C14H14B2N2O12Pt (P-1), at 3 GPa; DSH; computed smallest valence-to-conduction band gap at the same k-point: 4.765 eV